| Formula | Space group | System | Method | Remark | Result |
|---|---|---|---|---|---|
| tetragonal GaIrLaN | P4/nmm | - | DFT-r2SCAN | - | R(450 nm) 36 %; R(550 nm) 31 %; R(633 nm) 23 %; R(650 nm) 21 % |
| anatase titania | I4_1/amd | magnesium atom occupying a titanium lattice site adjacent to a nitrogen atom occupying an oxygen lattice site | DFT-r2SCAN | Mg_Ti–N_O(+5) has rearranged away from the named sites; Mg_Ti–N_O(+5) may not be converged | charge-state transition level (+5/+2) referenced to the VBM 1.41 eV |
| monoclinic Pt2Se3Te | P2_1/m | sheet, thickness of 3 layers | MS-B86bl | - | computed bandgap energy 0.0 eV |
| rhombohedral SnScO2 (01-12) surface | R-3m | O termination above ScSn | DFT-r2SCAN | - | average surface stress (fxx + fyy)/2 (positive in tension) 0.7 N/m |